With r2SCAN+U, we obtain for O8P2SrV (C2/m) a unit cell volume of 304.1 Å³ and a number of atoms in the cell of 24.
With vdW-DF2, we obtain for barium (Im-3m) a volume of the conventional unit cell of 128.5 Å³ and a number of atoms in the cell of 2.
With r²SCAN, we obtain for Ba4SiSnTe8 (Pm) a unit-cell volume of 554.4 Å³, a number of formula units Z of 1 and a volume per atom of 39.60 Å³.
With r2SCAN+rVV10, we obtain for O7Sr3Zr2 (I4/mmm) a cell volume (Z = 2) of 356.0 Å³ and a volume per atom of 14.83 Å³.
With r2SCAN+rVV10, we obtain for Cu2SiTe4 (P-42m) a volume of the conventional unit cell (Z = 1) of 189.3 Å³.
Calculations on Te5Zr2 (P21/m) with r2SCAN+rVV10 yield a unit-cell volume of 432.7 Å³, a number of atoms in the cell of 14 and a volume per atom of 30.91 Å³.
Calculations on Zr3P4 (I-43d) with HISS yield a volume of the conventional unit cell (28 atoms) of 481.7 Å³.
Calculations on cesium hexafluoroosmate(IV) (P-3m1) with r²SCAN yield a unit cell volume of 169.1 Å³ and a number of atoms in the cell of 9.
Calculations on thallium chloride (Fm-3m) with r²SCAN yield a cell volume V of 265.7 Å³ and a number of atoms in the cell of 8.
With r²SCAN, we obtain for MgPd6Ta (P4/mmm) a cell volume of 121.5 Å³, a number of formula units Z of 1 and a volume per atom of 15.19 Å³.
Calculations on B7Nb4O24Rb4Sb (P1) with r²SCAN yield a volume of the conventional unit cell (40 atoms) of 572.0 Å³ and a volume per atom of 14.30 Å³.
With r²SCAN, we obtain for Ge7Si (Amm2) a unit cell volume of 379.8 Å³ and a number of atoms in the cell of 16.